Task: estimate the HSE06 result for Sc3CrO6 (R-3).
Answer: largest absolute integrated magnetization in any Cr atomic sphere 2.48 Bohr magnetons

Task: estimate the HSE06 result for MoLiFr₂Br₆ (Fm3̄m, cubic).
Answer: largest absolute integrated magnetization in any Mo atomic sphere 2.26 Bohr magnetons

Q: What does HSE06 give for NaLaCoWO6 (P21)?
A: The largest absolute integrated magnetization in any Co atomic sphere is 2.62 Bohr magnetons.

Task: estimate the HSE06 result for NiZnPbO₄ (Imma, orthorhombic).
Answer: largest absolute integrated magnetization in any Ni atomic sphere 1.71 Bohr magnetons

Q: What does HSE06 give for BaFe2Cl8 (C2/c)?
A: The largest absolute integrated magnetization in any Fe atomic sphere is 3.94 Bohr magnetons and the largest absolute integrated magnetization in any Cl atomic sphere is 0.15 Bohr magnetons.

Task: estimate the HSE06 result for FeCr₃P₆O₂₄ (P1, triclinic).
Answer: largest absolute integrated magnetization in any Fe atomic sphere 3.97 Bohr magnetons, largest absolute integrated magnetization in any Cr atomic sphere 1.69 Bohr magnetons and largest absolute integrated magnetization in any O atomic sphere 0.22 Bohr magnetons

Q: What does HSE06 give for TlMn2InBr8 (C2/m)?
A: The largest absolute integrated magnetization in any Mn atomic sphere is 4.38 Bohr magnetons.

Task: estimate the HSE06 result for AmFeTeO₆ (P3̄1c, trigonal).
Answer: largest absolute integrated magnetization in any Am atomic sphere 5.46 Bohr magnetons, largest absolute integrated magnetization in any Fe atomic sphere 4.04 Bohr magnetons and largest absolute integrated magnetization in any O atomic sphere 0.11 Bohr magnetons

Q: What does HSE06 give for Mn₂MgO₄ (I4₁/a, tetragonal)?
A: The largest absolute integrated magnetization in any Mn atomic sphere is 3.32 Bohr magnetons.

Task: estimate the HSE06 result for TiLiRb₂Cl₆ (C2/m, monoclinic).
Answer: largest absolute integrated magnetization in any Ti atomic sphere 0.81 Bohr magnetons

Task: estimate the HSE06 result for VNa₂Cl₆ (P2₁/c, monoclinic).
Answer: largest absolute integrated magnetization in any V atomic sphere 0.95 Bohr magnetons

Q: What does HSE06 give for Nb₂Ti₅O₁₄ (Cmmm, orthorhombic)?
A: The largest absolute integrated magnetization in any Ti atomic sphere is 0.63 Bohr magnetons.

Task: estimate the HSE06 result for wurtzite MnO (P6₃mc, hexagonal).
Answer: largest absolute integrated magnetization in any Mn atomic sphere 4.03 Bohr magnetons
Experiment gives MnO (rock-salt, Fm-3m) an ordered moment of 4.7 μB (for Mn).

Task: estimate the HSE06 result for Ti6O11 (P-1).
Answer: largest absolute integrated magnetization in any Ti atomic sphere 0.67 Bohr magnetons

Task: estimate the HSE06 result for BiFeSbO6 (P312).
Answer: largest absolute integrated magnetization in any Fe atomic sphere 3.96 Bohr magnetons

Task: estimate the HSE06 result for Pd₂Ni₃CuTe₈ (R3m, rhombohedral).
Answer: largest absolute integrated magnetization in any Ni atomic sphere 0.90 Bohr magnetons